Rh2InAl intermetallic (P4/mmm) was studied in r2SCAN+rVV10, where its total spin moment equals 0.00 μB/formula unit.
Within DFT (PBEsol), PdF2-type NiF2 (Pa-3) (remark: other calculations of this phase find no net moment) is found to have a net magnetic moment of 2.00 μB per formula unit.
cubic sodium antimonide was studied in r2SCAN+rVV10, where its net moment equals 0.00 μB/formula unit.
Within DFT-LDA, tetragonal SRO (I4/mcm) is found to have a net magnetic moment of 1.27 μB/formula unit.
NaCaAl4 intermetallic (Pmma) was studied in DFT (r2SCAN), where its net moment equals 0.00 μB/formula unit.
Within r2SCAN+rVV10, TlCu2Br3 (thallium copper bromide) (Cc) is found to have a net moment m per formula unit of 0.00 μB.
L21 MnRu2Ge was studied in optB86b-vdW (remark: in its own antiferromagnetic order), where its total magnetic moment per formula unit equals 0.00 μB.
Within DFT (PBEsol), CuC4N6 (P42/mnm) (remark: another spin order may be lower) is found to have a net moment of 1.00 μB/formula unit.
Within r2SCAN0, Mg15CrSi8O32 (C2/m) (remark: the magnetic order is undecided) is found to have a net moment m per formula unit of 4.00 μB.
Within DFT (r2SCAN), Mo5Re3 (P-4m2) is found to have a net moment per formula unit of 0.00 μB.
Within r2SCANh, monoclinic tungsten dioxide is found to have a net moment of 0.00 μB/formula unit.
Within SCAN, CdI2-type titanium dichloride (remark: in its own antiferromagnetic order) is found to have a total magnetization of 0.00 μB per formula unit.